Simulation summary

Task: estimate the r²SCAN result for Sr2LuPaO6 (P2_1/c, monoclinic).
Answer: shear modulus G 65 GPa and tensile modulus 168 GPa

Q: What does r²SCAN give for HfZrCu2Si4 (P4mm, tetragonal)?
A: The formation energy from the elements is -0.51 eV per atom.

Q: What does HSE give for perovskite CdHfO3?
A: The theoretical smallest direct band-gap energy Eg,dir is 4.05 eV.

Task: estimate the r²SCAN result for PdPtGe (F-43m).
Answer: V/N 16.5 A^3/atom

Task: estimate the r²SCAN result for NbFe2 (Fd-3m).
Answer: avg. Bader vol. (Nb) 15.1 Å3 and avg. Bader vol. (Fe) 13.0 Å3

Task: estimate the r²SCAN+rVV10 shifted to the HSE06 gap result for C12H10Cl2N6O8 (P-1).
Answer: 589 nm refractive index for polarization 33° off the c-axis 1.57, refractive index for 589 nm light polarised at an angle of 42° to the b-axis 1.83 and refractive index for 589 nm light polarised at an angle of 50° to the b-axis 2.06

Task: estimate the HSE06 on a learned potential's paths result for V_La migration in La2MoO6 (P2_1/c, monoclinic) (ion charge: 3, path: the easiest).
Answer: activation energy for migration 1.33 eV

Task: estimate the r²SCAN+rVV10 result for Cs3KCdCl6 (R-3c, rhombohedral).
Answer: per-atom electron population of the occupied Cl(3p) states 5.8 and normalized first moment of the occupied Cl 3p projected density of states about the VBM -0.72 eV

Task: estimate the r²SCAN+U result for Ca2CoWO6 (R3, rhombohedral).
Answer: DOS effective mass md* of the conduction band 2.9 m_e, electron effective density of states (Nc) at room temperature 1.3e+20 cm^-3, ΔE to next CB (same spin) 0.38 eV, hole effective mass mh* 4.0 m_e, hole DOS mass mdh 7.2 m_e and effective density of states for holes at room temperature 4.8e+20 cm^-3

Q: What does r²SCAN+rVV10 with HSE06 band edges give for the NaCl(100) (Fm-3m)/CuInSe2(110) (I-42d) heterojunction?
A: The VBO (NaCl − CuInSe2) is -3.37 eV and the CBO (NaCl − CuInSe2) is 2.57 eV.

Task: estimate the G0W0@r²SCAN (with r²SCAN's spin-orbit coupling added) result for LiGaAs2O7 (C2, monoclinic).
Answer: theoretical min. direct gap (G0W0, incl. SOC) 6.24 eV and theoretical G₀W₀+SOC gap difference Eg(direct) − Eg(fundamental) 0.08 eV

Task: estimate the r²SCAN result for ScGa5Al (P4/mmm, tetragonal).
Answer: per-atom electron population of the occupied Sc(3d) states 2.0, Sc 3d-band center vs. EF (occupied states) -2.60 eV, per-atom electron population of the occupied Ga(4s) states 1.2, Ga 4s-band center vs. EF (occupied states) -6.16 eV, per-atom electron population of the occupied Ga(4p) states 2.0 and Ga 4p-band center vs. EF (occupied states) -3.95 eV